First-principles data

Sr$_{4}$Cu$_{2}$WMoO$_{12}$ [#83], absolute temperature 300 K by DFT-r2SCAN => frequency at which the normalised accumulated lattice thermal conductivity for 100 nm crystallites reaches 50% 74 cm-1, frequency at which the normalised accumulated lattice thermal conductivity for 100 nm crystallites reaches 90% 338 cm-1
3C-silicon carbide, P substituting for C (PC), growth conditions giving the lowest defect formation energy by r²SCAN with HSE06 band edges (remark: further charges may be stable) => defect formation energy with E$_{F}$ halfway between the VBM and CBM 1.00 eV
K$_{2}$ZnCr$_{4}$O$_{14}$·2H$_{2}$O [#2] by DFT-r2SCAN => incompressibility 27 GPa
Ba$_{2}$ScO$_{3}$F [#107], Sc vacancy (VSc) by DFT-HSE06 => (3+/+) level's depth below the conduction band minimum 4.49 eV, (+/2-) level relative to the valence band maximum 1.40 eV, (+/2-) level's depth below the conduction band minimum 3.63 eV, (2-/3-) level relative to the valence band maximum 1.64 eV, (2-/3-) level's depth below the conduction band minimum 3.40 eV
K$_{2}$CdNiF$_{6}$ [#225] by r²SCAN+U => E(VB) − E(VB−1) in the spin channel of the valence-band maximum 0.35 eV
V$_{2}$CoNiSi$_{2}$ [#115] by revTPSS (remark: doubtful) => magnetic moment 0.13 Bohr magnetons per atom
ordered W$_{0.5}$Mo$_{0.5}$N$_{2}$ [#59] by r²SCAN+rVV10 => calculated E$_{g}$ 1.34 eV
Y2Ni3RhAs4 [P-4m2] by DFT-r2SCAN => electron occupation of the 4s subshell per arsenic atom 1.6, occupied As 4s band centre relative to E$_{F}$ -12.16 eV, electron occupation of the 4p subshell per arsenic atom 3.7, occupied As 4p band centre relative to E$_{F}$ -4.65 eV
NaCu$_{2}$TeCl$_{8}$ [#2] by r²SCAN+U+rVV10 => average volume per atom 24.3 Å^3/atom
amorphous Si67Zr17Al9Mg7 oxynitride with 28% N by r²SCAN+rVV10 (remark: a learned potential made the glass) => harmonic vibrational heat capacity per unit mass at 100 K 0.210 kJ/(kg K), harmonic vibrational heat capacity per unit mass at 150 K 0.347 kJ/(kg K), harmonic vibrational heat capacity per unit mass at 200 K 0.465 kJ/(kg K), harmonic vibrational heat capacity per unit mass at 250 K 0.562 kJ/(kg K), harmonic vibrational heat capacity per unit mass at 300 K 0.642 kJ/(kg K), harmonic vibrational heat capacity per unit mass at 400 K 0.759 kJ/(kg K)
C$_{11}$H$_{12}$OS$_{2}$ [#2] by r²SCAN+rVV10 => C$_{44}$ 5.4 GPa, C$_{55}$ 8.8 GPa, C$_{66}$ 8.7 GPa, C$_{14}$ -4.6 GPa, C$_{15}$ -5.5 GPa, C$_{16}$ 5.7 GPa
BaZn2AlSn [Fmm2] by DFT-r2SCAN (remark: doubtful: the k-mesh, or the interpolation on it, may be too coarse) => a-axis length 6.552 angstrom, unit cell dimension b 6.589 angstrom
K$_{2}$Ce$_{2}$NpS$_{6}$ [#12] by DFT-HSE06 => calculated direct band gap 2.36 eV
ZnFe$_{3}$O(PO$_{4}$)$_{3}$ [#11] by r²SCAN+U => nearest-neighbour bond length d(P–O) 1.52 angstrom, nearest-neighbour bond length d(Fe–O) 1.84 angstrom, nearest-neighbour bond length d(Zn–O) 1.92 angstrom
Ca$_{6}$Ni$_{5}$O$_{15}$ [#4], absolute temperature 300 K by r²SCAN+U => a-axis κ$_{ph}$ within one 100 nm crystallite 3.0 W m⁻¹ K⁻¹, κ$_{L}$ along b in a single 100 nm grain 2.0 W m⁻¹ K⁻¹, κ$_{L}$ ∥ c (within one 100 nm grain) 3.6 W m⁻¹ K⁻¹
LiMg(NH$_{3}$)$_{2}$(BH$_{4}$)$_{3}$ [#176] by DFT-r2SCAN => Li RMS displacement per axis at 298 K 0.215 angstrom, Mg RMS displacement per axis at 298 K 0.143 angstrom, B RMS displacement per axis at 298 K 0.155 angstrom, N RMS displacement per axis at 298 K 0.177 angstrom, H RMS displacement per axis at 298 K 0.254 angstrom
FeGa(BO$_{3}$)$_{2}$ [#148] by r²SCAN+U => magnetic moment 0.00 Bohr magnetons per atom
(001) Zn$_{2}$GaPN$_{4}$ surface [#82], terminated by a half-occupied layer of N over ZnP, from the bulk band edges by DFT-HSE06 => surface ionisation energy 8.21 eV
Y$_{5}$CTe$_{4}$ [#79] by r²SCAN+rVV10 => incompressibility 63 GPa
Na$_{2}$PdIn$_{8}$ [#123] by DFT-r2SCAN => ρλ figure of merit along the worst transport axis 18.0 ×10⁻¹⁶ Ω m²
Zn2Sn2Sb3P [C2] by HSE06 + spin-orbit coupling => Seebeck coefficient at zero doping and 300 K with 1/τ(E) ∝ DOS(E) -212 μV/K, Seebeck coefficient at zero doping and 600 K with 1/τ(E) ∝ DOS(E) -157 μV/K, Seebeck coefficient at zero doping and 900 K with 1/τ(E) ∝ DOS(E) -122 μV/K
TlCrF$_{4}$ [#15] by r²SCAN+U => Tl phonon band center 46 cm-1, Cr phonon band center 338 cm-1, F phonon band center 293 cm-1
Hf2Rh5Ir [Pbam] by DFT-r2SCAN => electron occupation of the 5d subshell per hafnium atom 2.9, occupied Hf 5d band centre relative to E$_{F}$ -2.96 eV, electron occupation of the 4d subshell per rhodium atom 8.2, occupied Rh 4d band centre relative to E$_{F}$ -2.63 eV, electron occupation of the 5d subshell per iridium atom 7.9, occupied Ir 5d band centre relative to E$_{F}$ -2.93 eV
CuIn$_{3}$P$_{2}$Te$_{2}$ [#115], Mg substituting for Cu (MgCu), growth conditions giving the lowest defect formation energy by r²SCAN+rVV10 with HSE06 band edges => ΔE$_{f}$(q = +1) with the Fermi energy at the VBM -0.09 eV, ΔE$_{f}$(q = 0) with the Fermi energy at the VBM 0.71 eV